Compound & Space group & Functional & Result \\
\hline
MgScZnNi & F$\bar{4}$3m, cubic & HSE06 & cell volume V (Z = 4) 260.7 Å³ \\
Y$_3$Cu$_4$Si$_4$ & Immm, orthorhombic & r2SCAN & cell volume V 368.3 Å³; number of formula units Z 2; volume per atom 16.74 Å³ \\
Sc2AgIn & P4/mmm & r2SCAN & cell volume V 85.12 Å³; number of atoms in the cell 4 \\
BaSiF$_6$ (barium hexafluorosilicate) & R$\bar{3}$m, rhombohedral & HSE06 & cell volume V (hexagonal axes, Z = 3) 319.8 Å³ \\